DFT results

TiPo3O8 (Ia-3) / HSEsol / E_form: -1.6 eV/atom